DFT results

- P63/mmc Co(0001) on Fm-3m MgS(100): r2SCAN+rVV10 (remark: this method failed a lab check: work of separation) work of interfacial separation 1.15 J m-2
- monoclinic CaNb2O6 (calcium metaniobate) (C2/m), (010) facet, 5.7 Å thick film: r²SCAN conduction band minimum below the vacuum level 2.9 eV
- Ca4BiNTe (Cmcm): r2SCAN+rVV10 hole effective mass along c 0.35 m0, b-axis hole mass m_h,b 0.39 m0, a-axis hole mass m_h,a 0.55 m0
- Fr2Se2 (Immm): HSE theoretical direct gap E_g^dir 2.28 eV, theoretical energy gap including spin-orbit interaction 1.97 eV, theoretical smallest direct gap including spin–orbit coupling (SOC) 2.23 eV
- tetragonal Pr8Ru4O19 (P-4): r²SCAN (remark: 4f moments left out) net spin moment 0.0 μB/atom
- trigonal BaBiIO6 (P312): r2SCAN shifted to the HSE06 gap optical absorption edge at 1 μm⁻¹ (direct transitions only) 4.09 eV, theoretical blueshift of the absorption onset from the bandgap 0.05 eV, optical absorption edge at 10 μm⁻¹ (direct transitions only) 4.27 eV, 589 nm absorption coefficient due to k-conserving transitions 0.00 per μm, ideal solar cell efficiency η (thickness L = 0.5 μm, direct absorption) 0.0 %
- monoclinic LiAl2Br8 (C2/m): r2SCAN+rVV10 3p orbital population per Al atom (occupied states) 1.6, 4p orbital population per Br atom (occupied states) 5.3, centre of gravity of the occupied Br 4p states with respect to the Fermi energy -1.45 eV
- hexagonal Y15Si9C (P63mc): r²SCAN Y 4d partial density of states at the Fermi level per eV per Y atom 0.78, Si 3p partial density of states at the Fermi level per eV per Si atom 0.12, C 2p partial density of states at the Fermi level per eV per C atom 0.14
- rhombohedral potassium niobate (R3m): HSE theoretical E_gap 3.7 eV
- triclinic RhSi4P4 (P1): r²SCAN imaginary part of the dielectric constant due to interband transitions at 3 eV 13, imaginary part of the dielectric constant due to interband transitions at 5 eV 17
- amorphous Ge–Si–Sb–Te (22 at.% Ge, 20 at.% Si, 28 at.% Sb and 30 at.% Te): r2SCAN+rVV10 (remark: a learned potential made the glass) harmonic heat capacity at 500 K 0.259 J/(g K), harmonic heat capacity at 600 K 0.261 J/(g K)
- orthorhombic Al2SSe2 (Imm2), (100) facet, 11.4 Å thick film: GGA-PBEsol valence band maximum below the vacuum level 6.3 eV
- tetragonal FeNi3 (I4/mmm): GGA-PBEsol bulk resistivity at room temperature 2 μΩ-cm
- triclinic C16H15NO2S (P-1): r2SCAN+rVV10 heat of formation -0.1 eV/atom
- ScHfNi, (001) surface slab, ≈8-Å-thick layer with the outermost Sc substituted by Lu, indices in the ordered crystal's lattice basis: r²SCAN (remark: doubtful: the average over energy may be far from the value at the Fermi level itself, and can even change the other way) electronic density of states near the Fermi level (within about 0.2 eV) 1.024 states/eV per atom
- Ga2GeTe (I-42d): BEEF-vdW theoretical E_gap 0.0 eV